According to r²SCAN+U, Sr4Cr3O9 (P1) has a net magnetic moment of 0.0 μB per atom. At the DFT-PBEsol level, Ga2Al4AsSb5 (P3m1) shows a volume of 28 Å³ per atom. According to r²SCAN+rVV10, cubic Cr3Si(100) grown on hexagonal YB2(10-11) has a work of separation of 3.37 J/m², a shortest distance across of 1.93 Å and a contact potential of 0.87 eV. According to DFT-r2SCAN, ZnSiP (C2/m) has a volume of 19 Å³ per atom. At the DFT-HSE06 level, C13H14O2 (P21) shows a calculated least direct gap of 3.73 eV and a calculated band gap with spin-orbit coupling of 3.73 eV. At the PET-OMAD-S (machine-learned potential) level, Ca2Os2Ge2C (C2/m) (remark: without LO-TO splitting) shows a highest zone-center phonon frequency of 928 cm⁻¹. According to r²SCAN+U, Ac3Al2MoO9 (P-3m1) has a nearest neighbours (Al–O) of 1.89 Å, a nearest neighbours (Mo–O) of 2.08 Å and a nearest neighbours (Ac–O) of 2.76 Å. At the PET-MAD-S 1.6 (machine-learned potential) level, Ti4As4Te3Se (C2) shows a transverse speed of sound in a polycrystal of 2.884 km/s and an elastic Debye temperature of 349.5 K. According to DFT-r2SCAN, a random alloy of Pd0.746Ag0.254 (Fm-3m) has a mixing energy of -25.1 meV/atom, an interaction parameter of -0.133 eV per shared site, a net spin moment of 0.18 μB/atom, a density of 11.45 g/cm³ and a volume above Vegard's law of -0.4 %. According to DFT-r2SCAN, LiPd7 (Fm-3m) has a density of 10.70 g/cm³, an energy above competing phases of -18 meV/atom, a cohesive energy of 3.95 eV/atom and a states at Fermi level of 1.12 per eV per atom. According to DFT-r2SCAN, Hf3Zr2Ni2 (C2/m) has an interband ε2 (0.5 eV) of 77, an interband ε2 (0.75 eV) of 51, an interband ε2 (1 eV) of 38, an interband ε2 (1.25 eV) of 33, an interband ε2 (1.5 eV) of 29 and an interband ε2 (2 eV) of 21. According to DFT-HSE06, PbCoPaO5 (C2/c) has a calculated least direct gap of 2.83 eV and a calculated band gap with spin-orbit coupling of 2.71 eV. At the r²SCAN+rVV10 level, cubic Ag(110) grown on cubic CsPbCl3(110), lattice match 2 shows a shortest distance across of 2.59 Å and an interface dipole of -9.12e-05 eV. At the WC level, PdNiSn4 (P4/mmm) shows a calculated band gap of 0.0 eV. At the r²SCAN+rVV10 level, Rb2Cu2ZrSe4 (C2/m) shows a quadrupole coupling size (Cu) of 7.55 MHz, a highest NQR line (Cu) of 4.17 MHz, a field gradient Vzz (Zr) of -3.91 ×10²¹ V/m², a field gradient's asymmetry (Zr) of 0.32, a quadrupole coupling size (Zr) of 16.6 MHz and a highest NQR line (Zr) of 4.90 MHz. At the DFT-r2SCAN level, manganese thiochromite (C2/m) shows a field gradient Vzz (Mn) of -2.04 ×10²¹ V/m², a field gradient's asymmetry (Mn) of 0.47, a quadrupole coupling size (Mn) of 16.3 MHz, a highest NQR line (Mn) of 4.69 MHz, a field gradient Vzz (Cr) of -0.77 ×10²¹ V/m² and a field gradient's asymmetry (Cr) of 0.17.